Crystal; Symmetry; Theory; Result
C19H16F4O; P-1; r²SCAN with spin–orbit coupling; "SOC-induced valence-band spin splitting 0.00 meV; linear-in-k valence-band spin-splitting parameter 0.00 eV Å; spin-splitting energy ΔE (CB) 0.00 meV; conduction-band spin-splitting coefficient α 0.00 eV Å"
Si; P2221; r²SCAN with spin–orbit coupling; "SOC-induced valence-band spin splitting 0.00 meV; spin-splitting energy ΔE (CB) 0.00 meV"
tetragonal PbBi2Nb2O9; -; r²SCAN with spin–orbit coupling; "SOC-induced valence-band spin splitting 0.00 meV; linear-in-k valence-band spin-splitting parameter 0.00 eV Å; spin-splitting energy ΔE (CB) 0.00 meV; conduction-band spin-splitting coefficient α 0.00 eV Å"
Pb4Bi2S7; R-3m; r²SCAN with spin–orbit coupling; "SOC-induced valence-band spin splitting 0.00 meV; linear-in-k valence-band spin-splitting parameter 0.00 eV Å; spin-splitting energy ΔE (CB) 0.00 meV; conduction-band spin-splitting coefficient α 0.00 eV Å"